{"compound": "LaMg3Bi3", "space_group": "R-3", "system": "Ca on La's site, in the growth that favours it most", "method": "r2SCAN+rVV10 with HSE06 band edges", "E_form (EF at midgap) [eV]": 0.12}
{"compound": "Ag2CdSnS4", "space_group": "#7", "system": "Cd-site In, in the growth that favours it most", "method": "r2SCAN+rVV10 with HSE06 band edges", "E_form (EF at midgap) [eV]": 0.27}
{"compound": "calcium-ferrite-type CaCo2O4", "system": "O interstitial, in the growth that favours it most", "method": "r2SCAN with HSE06 band edges", "remark": "further charges may be stable", "E_form (EF at midgap) [eV]": 3.70}
{"compound": "Tm6UO12", "space_group": "#148", "system": "Tm interstitial, in the growth that favours it most", "method": "r2SCAN with HSE06 band edges", "remark": "further charges may be stable", "E_form (EF at midgap) [eV]": 1.26}
{"compound": "wurtzite-derived Zn3WN4", "system": "Zn-site Ce, site 2a at 0 0.17 0, in equilibrium with the phases into which the crystal would decompose", "method": "r2SCAN with HSE06 band edges", "E_form (EF at midgap) [eV]": 1.69}
{"compound": "LiCa7Ge3H3", "space_group": "#62", "system": "Ca-site Pm, site 8d at 0.18 0.12 0.55, in the growth that favours it most", "method": "r2SCAN with HSE06 band edges", "E_form (EF at midgap) [eV]": 0.16}
{"compound": "lithium metagermanate", "space_group": "#36", "system": "Li-site Nd, in the growth that favours it most", "method": "r2SCAN with HSE06 band edges", "remark": "further charges may be stable", "E_form (EF at midgap) [eV]": 1.37}
{"compound": "Sr2NF", "space_group": "Fd-3m", "system": "S on F's site, in the growth that favours it most", "method": "r2SCAN with HSE06 band edges", "remark": "further charges may be stable", "E_form (EF at midgap) [eV]": 1.20}
{"compound": "V2O3(SeO3)2", "space_group": "#14", "system": "O-site S, site 4e at 0.06 0.54 0.84, in the growth that favours it most", "method": "r2SCAN+rVV10 with HSE06 band edges", "remark": "further charges may be stable", "E_form (EF at midgap) [eV]": 3.22}
{"compound": "rutile GeO2", "space_group": "P42/mnm", "system": "C on O's site, in the growth that favours it most", "method": "r2SCAN with HSE06 band edges", "remark": "further charges may be stable", "E_form (EF at midgap) [eV]": 4.88}
{"compound": "antifluorite Na2Se", "space_group": "Fm-3m", "system": "F on Se's site, in the growth that favours it most", "method": "r2SCAN+rVV10 with HSE06 band edges", "E_form (EF at midgap) [eV]": 0.35}
{"compound": "RuGa3", "space_group": "P42/mnm", "system": "Si on Ga's site, site 8j at 0.35 0.35 0.27, in the growth that favours it most", "method": "r2SCAN with HSE06 band edges", "remark": "further charges may be stable", "E_form (EF at midgap) [eV]": 0.30}
{"compound": "K5AgO2S", "space_group": "#123", "system": "Ag-site Sr, in the growth that favours it most", "method": "r2SCAN+rVV10 with HSE06 band edges", "E_form (EF at midgap) [eV]": 1.56}
{"compound": "ScSbSe3", "space_group": "P21/m", "system": "interstitial Sb, in the growth that favours it most", "method": "r2SCAN+rVV10 with HSE06 band edges", "remark": "further charges may be stable", "E_form (EF at midgap) [eV]": 2.09}
{"compound": "thulium titanate", "space_group": "#227", "system": "Ti-on-Tm antisite defect, in the growth that favours it most", "method": "r2SCAN with HSE06 band edges", "remark": "further charges may be stable", "E_form (EF at midgap) [eV]": -0.15}
{"compound": "LiAuF4", "space_group": "C2/c", "system": "interstitial F, in the growth that favours it most", "method": "r2SCAN with HSE06 band edges", "E_form (EF at midgap) [eV]": 1.81}
{"compound": "CaAl2Te4", "space_group": "#125", "system": "Ca-site Tm, in the growth that favours it most", "method": "r2SCAN+rVV10 with HSE06 band edges", "remark": "further charges may be stable", "E_form (EF at midgap) [eV]": 0.52}
{"compound": "MgSiAsP", "space_group": "#9", "system": "As-site O, in the growth that favours it most", "method": "r2SCAN with HSE06 band edges", "E_form (EF at midgap) [eV]": 2.34}
{"compound": "Sr3BN3", "space_group": "P4/mmm", "system": "N on B's site, in the growth that favours it most", "method": "r2SCAN with HSE06 band edges", "E_form (EF at midgap) [eV]": 1.73}
{"compound": "indium titanate", "space_group": "#62", "system": "In-site Mg, site 4c at 0.17 0.25 0.74, in the growth that favours it most", "method": "r2SCAN with HSE06 band edges", "E_form (EF at midgap) [eV]": 1.14}
{"compound": "aluminum nitride", "space_group": "#136", "system": "N-on-Al antisite defect, in the growth that favours it most", "method": "r2SCAN with HSE06 band edges", "E_form (EF at midgap) [eV]": 9.16}
{"compound": "Ba2Sn", "space_group": "#62", "system": "H interstitial, in the growth that favours it most", "method": "r2SCAN with HSE06 band edges", "remark": "further charges may be stable", "E_form (EF at midgap) [eV]": 0.60}
{"compound": "hexagonal InGaO3", "space_group": "#194", "system": "Ga-on-In antisite defect, in the growth that favours it most", "method": "r2SCAN with HSE06 band edges", "E_form (EF at midgap) [eV]": 0.34}
{"compound": "cubic perovskite cesium calcium fluoride", "system": "vacant F site, in the growth that favours it most", "method": "r2SCAN with HSE06 band edges", "E_form (EF at midgap) [eV]": -1.27}
{"compound": "argyrodite (Ag8GeS6)", "system": "S-site Cl, site 4a at 0.12 0.27 -0.01, in the growth that favours it most", "method": "r2SCAN with HSE06 band edges", "E_form (EF at midgap) [eV]": 0.33}
{"compound": "P2S7", "space_group": "#14", "system": "S-site N, site 4e at 0.03 0.65 0.82, in the growth that favours it most", "method": "r2SCAN+rVV10 with HSE06 band edges", "E_form (EF at midgap) [eV]": 1.75}
{"compound": "C-type scandium(III) oxide", "system": "O-site S, in the growth that favours it most", "method": "r2SCAN with HSE06 band edges", "remark": "further charges may be stable", "E_form (EF at midgap) [eV]": 2.30}
{"compound": "ZnBeSe2", "space_group": "I-42d", "system": "Li on Be's site, in the growth that favours it most", "method": "r2SCAN with HSE06 band edges", "remark": "further charges may be stable", "E_form (EF at midgap) [eV]": -0.27}
{"compound": "ZrO2", "space_group": "Pca21", "system": "interstitial Cu, in the growth that favours it most", "method": "r2SCAN with HSE06 band edges", "remark": "further charges may be stable", "E_form (EF at midgap) [eV]": 3.08}
{"compound": "benitoite-type BaSi4O9", "system": "Si interstitial, in the growth that favours it most", "method": "r2SCAN with HSE06 band edges", "E_form (EF at midgap) [eV]": 3.99}
{"compound": "monoclinic gallia", "system": "O-site C, site 4i at 0.5 0 0.76, in the growth that favours it most", "method": "r2SCAN with HSE06 band edges", "remark": "further charges may be stable", "E_form (EF at midgap) [eV]": 3.52}
{"compound": "CdGaPS", "space_group": "#160", "system": "S-site F, in the growth that favours it most", "method": "r2SCAN with HSE06 band edges", "remark": "further charges may be stable", "E_form (EF at midgap) [eV]": 0.54}